Computed values

With r2SCAN, we obtain for hexagonal ordered Ba0.5Sr0.5 [P6_3/mmc] a calculated band gap of 0.00 eV. Calculations on monoclinic F4KSc [C2/m] with HSE06 yield an electronic permittivity of 1.96, a refractive index of 1.40, a birefringence of 0.010, a reflectance below the gap of 0.028 and an electronic polarisability of 5.81 Å³ per formula unit. With r2SCAN+rVV10, we obtain for monoclinic LaPaRb2Se4 [P2/m] a field gradient Vzz (La) of 4.14 ×10²¹ V/m², a field gradient's asymmetry (La) of 0.31, a quadrupole coupling size (La) of 20.6 MHz and a highest NQR line (La) of 4.37 MHz. Calculations on tetragonal B2RhRuSr [I-4m2] with r2SCAN yield a mean Bader basin volume (Sr) of 19.3 Å³, a mean Bader basin volume (Ru) of 19.2 Å³, a mean Bader basin volume (Rh) of 19.0 Å³ and a mean Bader basin volume (B) of 12.5 Å³. With r2SCAN, we obtain for orthorhombic PtSiZn [Pnma] a plasma frequency of 4.38 eV, a rms Fermi velocity of 6.23 ×10⁵ m/s, a resistivity times mean free path of 17.4 ×10⁻¹⁶ Ω m², a lowest plasma frequency of 3.72 eV, a highest plasma frequency of 5.43 eV and a resistivity times mean free path along best axis of 12.4 ×10⁻¹⁶ Ω m². With r2SCAN, we obtain for monoclinic FO3VZn [P2_1/m] (at 300 K) a frequency below which heat is carried in 100 nm grains (50%) of 155 cm-1 and a frequency below which heat is carried in 100 nm grains (90%) of 653 cm-1. Calculations on monoclinic Gd2O9W2 [P2_1/c] with HSE06 yield an electronic permittivity of 4.41, a refractive index of 2.10, a birefringence of 0.108, a reflectance below the gap of 0.126 and an electronic polarisability of 20.5 Å³ per formula unit. Calculations on a fluorine interstitial in a-O-La-Al (20 at.% La and 20 at.% Al, balance O) with HSE06 (remark: this method missed its lab check; a learned potential made the glass; only 2 of 6 sites gave a value) yield a standard deviation over sites of the vertical level above valence band (charge 0 to -1) of 0.02 eV. With r2SCAN, we obtain for monoclinic CoFe3 [P2/m] a net magnetic moment of 2.45 μB/atom. In the lab, CoFe3 (phase not stated) shows a saturation moment per atom of 2.5 μB (approximate peak value of Fe-Co alloys near this composition). With HSE06, we obtain for an antimony dopant on a selenium site in 2H-Se2W (1 in 16) (remark: doubtful: the k-mesh, or the interpolation on it, may be too coarse) a calculated widest gap near the Fermi level of 1.263 eV. As measured, undoped Se2W (layer-type, P63/mmc) has a band gap of 1.2 eV. Calculations on Sc4RhAgAu2 [R-3m] with r2SCAN yield a states at Fermi level with spin-orbit coupling of 0.70 per eV per atom. With WC, we obtain for tetragonal N3TaW2 [P4/mmm] (remark: without LO-TO splitting) a highest zone-center phonon frequency of 654 cm-1. Calculations on monoclinic In2K3O6Sc [C2/m] with r2SCAN yield a formation energy of -2.20 eV/atom. With r2SCAN, we obtain for hexagonal Sb4Zr5 [P6_3/mcm] a states at the Fermi level per eV per atom of its element (Zr 4d) of 1.01, a states at the Fermi level per eV per atom of its element (Sb 5s) of 0.019 and a states at the Fermi level per eV per atom of its element (Sb 5p) of 0.17. With evGW@r2SCAN, we obtain for Sr3Ti2ZrO9 [P-3m1] a calculated band gap of 4.80 eV. With r2SCAN+rVV10, we obtain for a-Zn0.69W0.19Ge0.12O1.5 (remark: a learned potential made the glass) a density of 5.82 g/cm³.